r2SCAN+rVV10 predicts that AgHg3Cl8 (space group P-1) has a mean Ag spin magnetic moment including the spin polarization it induces of 1 μ_B. r2SCAN+SOC predicts that Nb3Ni2 (space group #139) has a mean atomic volume of 15.1 A^3/atom. DFT-r2SCAN predicts that ZnAl4As4Se (space group #160) has a √⟨u²⟩ per Cartesian component for Zn at 0 K of 0.049 angstrom, a √⟨u²⟩ per Cartesian component for Al at 0 K of 0.051 angstrom, a √⟨u²⟩ per Cartesian component for As at 0 K of 0.041 angstrom and a √⟨u²⟩ per Cartesian component for Se at 0 K of 0.042 angstrom. r2SCAN+rVV10 gives the orthorhombic NiSi(001)/monoclinic TaS3(10-1) interface a work of separation per unit area of 0.863 J/m^2, a shortest distance across the interface of 2.15 angstrom and a contact potential difference (CPD) of -0.236 eV. DFT-PBEsol predicts that ZnAu2Al (space group Cm) has a ν_H of 0.390, an isotropic aggregate V_P of 3.675 km/s, a S-wave velocity of the polycrystalline material of 1.560 km/s and an elastic-constant Debye temperature T_D of 209.2 K. DFT-r2SCAN predicts that Ta2CrMn (space group #225) has an ε_1 at 633 nm of 12 and an imaginary part of the relative permittivity at 633 nm of 28. DFT-HSE06 gives Hg3HfSe2Br6 (space group #14) a density ρ of 6.110 g/cm3, an average nearest-neighbor distance of 2.573 angstrom, a lattice constant a of 7.184 angstrom, a lattice parameter b of 7.825 angstrom, a lattice parameter c of 13.71 angstrom and an angle β between the conventional lattice vectors a and c of 90.44 degrees. r2SCAN+rVV10 gives RbKUS4 (space group #63) an electron density-of-states effective mass of 6.2 m_e, a N_c at 300 K of 3.9e+20 cm⁻³, an energy offset of the second conduction band from the first of 0.00 eV, a hole mass of 1.1 m_e, a m_dh* of 1.5 m_e and an effective DOS N_v (T = 300 K) of 4.8e+19 cm⁻³. r2SCAN with HSE06 band edges gives interstitial Ga in Sr3GaN3 (space group P63/m) (remark: further charges may be stable) a zero-phonon energy for electron capture at a centre of charge +2 of 1.01 eV, a relaxation energy for electron capture in charge state +2 of 0.28 eV, a mean phonon energy ħω for electron capture at q = +2 of 46 meV, a lower bound on the Huang–Rhys factor S for electron capture in charge state +2 of 6.0, a classical CC-diagram barrier to nonradiative electron trapping by a defect of charge +2 of 0.49 eV and a peak photon energy emitted if electron capture by the +2 charge state is radiative of 0.74 eV. DFT-r2SCAN predicts that MnSn2Te3 (space group #62) has a mean Mn spin magnetic moment including the spin polarization it induces of 4.9 μ_B. DFT-r2SCAN gives Ca2AlRuO6 (space group C2/m) a second-order elastic constant C46 of -3.0 GPa. DFT-r2SCAN predicts that HfFeIrAl (space group F-43m) (at 600 K) has a third-order force as a percentage of the second-order force for classical thermal displacements of 14, a percentage share of four-phonon interactions in the scattering of heat-conducting phonons of 8 and an off-diagonal contribution to lattice thermal conductivity in percent of 1. DFT-r2SCAN gives BaTe4O9 (space group #15) a principal EFG component V_zz at the Ba site of -6.19 ×10²¹ V/m², a Ba quadrupolar asymmetry parameter η_Q of 0.51, an absolute value of the nuclear quadrupole coupling constant of barium of 35.3 MHz and a highest Ba NQR frequency of 18.4 MHz. DFT-r2SCAN predicts that AuZn6Ga12 (space group #148) has a mean Bader atomic volume of gold of 24.9 Å^3, a mean Bader atomic volume of zinc of 15.8 Å^3 and a mean Bader atomic volume of gallium of 18.0 Å^3. DFT-HSE06 gives N on Se's site next to a vacancy of Zn in zinc-blende ZnSe (space group F-43m) (remark: the host may rearrange around N_Se–v_Zn(+1); N_Se–v_Zn can rearrange into a lower defect; shallow levels aren't counted) a highest stable charge state of 1 e. r2SCAN+U predicts that RbMoF6 (space group #71) has an absolute value of the nuclear quadrupole coupling constant of molybdenum of 9.31 MHz and a highest Mo NQR frequency of 2.79 MHz. r2SCAN + SOC gives MgZnS2 (space group I-42d) a Δ_SO of 0.066 eV, an energy separation of the spin-split valence bands of 0.00 meV and a conduction-electron spin splitting of 0.00 meV. RPA+ on r2SCAN's orbitals predicts that interstitial In diffusion in AlN (wurtzite, 3+ charge state) (remark: r2SCAN's barrier changed by +0.38 eV from the smaller supercell to the larger, so it may not be converged in the cell's size; In r2SCAN a form with the displaced host atom further from the guest, or the host further rearranged, lies up to 0.3 eV below the lowest compact form; this method missed its lab check) has a migration energy barrier E_m within the (0 0 1) plane of 2.01 eV. r2SCAN+rVV10 gives Tl2SeOF4 (space group Cmcm) a m_dh* of 1.5 m_e, an effective DOS N_v (T = 300 K) of 4.5e+19 cm⁻³ and a splitting of the top two valence bands of 0.21 eV. r2SCAN+U predicts that Ba3Mn2TiO9 (space group P63/mmc) has an oxygen 2p occupation number per atom of 5.1 and an occupied O 2p band centre relative to the VBM of -2.13 eV. DFT-r2SCAN gives Sc4PdInAl2 (space group #166) an avg. Im ε_inter for λ from 800 to 2500 nm of 27. DFT-PBEsol gives YAgS2 (space group #12) a mean atomic volume of 22.3 A^3/atom. DFT-PBEsol gives Y2OSeF2 (space group R-3m) an electron band mass of 1.06 m_e. PET-OMat-S (machine-learned potential) predicts that Hf2VIn (space group #123) has an incompressibility of 104 GPa. DFT-r2SCAN gives NbRh5Pt6 (space group #71) an ε_2^inter(3 eV) of 18 and an ε_2^inter(5 eV) of 6.1. r2SCAN+rVV10 with HSE06 band edges predicts that a tetragonal CuPN2(100)/monoclinic Ga4GeO8(20-1) heterostructure has a valence band offset E_v(CuPN2) − E_v(Ga4GeO8) of 3.36 eV and a conduction band offset E_c(CuPN2) − E_c(Ga4GeO8) of 2.40 eV. DFT-r2SCAN gives Sr2Rh3IrGe4 (space group #115) an ε_2^inter(0.5 eV) of 17, an ε_2^inter(0.75 eV) of 21, an ε_2^inter(1 eV) of 20, an ε_2^inter(1.25 eV) of 19, an ε_2^inter(1.5 eV) of 16 and an ε_2^inter(2 eV) of 14. DFT-PBEsol predicts that NaIrS2 (space group R3m) (remark: doubtful) has a static dielectric constant κ of 13.5. r2SCAN+rVV10 gives (H3O)TcO4 (space group P1) an effective mass of electrons in the [110] direction of 2.8 m_e, a m_e* at 3° from [1−10] of 3.2 m_e and an electron effective mass perpendicular to the ab plane of 18 m_e. DFT-r2SCAN gives Sc2Ga8Al (space group #123) a Sc 3d projected DOS at the Fermi level (states/eV per Sc atom) of 0.47, a Ga 4s projected DOS at the Fermi level (states/eV per Ga atom) of 0.058, a Ga 4p projected DOS at the Fermi level (states/eV per Ga atom) of 0.19 and an Al 3p projected DOS at the Fermi level (states/eV per Al atom) of 0.11. DFT-r2SCAN gives Ag4Cd4Ga3AlTe6Se6 (space group #3) an incompressibility of 48 GPa. DFT-r2SCAN predicts that Ba3Pt2Au4 (space group #12) has a minimum Pt–Au interatomic distance of 2.69 angstrom, a minimum Ba–Pt interatomic distance of 3.37 angstrom and a minimum Ba–Au interatomic distance of 3.40 angstrom.